Calculated properties

| formula | space group | method | result |
|---|---|---|---|
| HfCrGe₂ | Pbam | r²SCAN | volume of the conventional unit cell (Z = 12) 774.7 Å³; volume per atom 16.14 Å³ |
| C14H10Br4FeS9 | P-1 | rVV10 | volume of the conventional unit cell 1193 Å³; number of atoms in the cell 76; volume per atom 15.69 Å³ |
| Mg2Sc2Se5 | C2/m | r2SCAN+rVV10 | volume of the conventional unit cell (36 atoms) 811.1 Å³ |
| LaTaO₄ | P2/c | GGA-PBE | volume of the conventional unit cell (12 atoms) 168.0 Å³ |
| Sr₂Ti₂Bi₂OF₂ | I4/mmm | SevenNet-0 (machine-learned potential) | volume of the conventional unit cell (18 atoms) 374.1 Å³; volume per atom 20.78 Å³ |
| Si2PH | Pnma | r²SCAN | volume of the conventional unit cell (16 atoms) 296.6 Å³ |
| FeSbO₄ | I4₁md | r²SCAN | volume of the conventional unit cell 265.0 Å³; number of formula units Z 4; volume per atom 11.04 Å³ |
| CsLiSnN₂ | P4̄m2 | GGA-PBEsol | volume of the conventional unit cell 94.99 Å³; number of atoms in the cell 5 |